Calculated properties

TiZrHf3Se10 (space group Cm, monoclinic) was studied in r2SCAN+D3(BJ), where its cell volume equals 739.7 Å³ and its number of formula units Z equals 2.

Within r2SCAN, GaLaCa3Sb4 (space group Immm, orthorhombic) is found to have a cell volume V of 1152 Å³, a number of atoms in the cell of 36 and a volume per atom of 32.00 Å³.

Within MACE-MPA-0 (machine-learned potential), CoHfGe2Si2 (space group R3m, rhombohedral) is found to have a cell volume (hexagonal axes) of 292.5 Å³, a number of formula units Z of 3 and a volume per atom of 16.25 Å³.

Within HSE06, BiZnTa (space group I4/mmm, tetragonal) is found to have a unit-cell volume of 250.1 Å³ and a number of formula units Z of 4.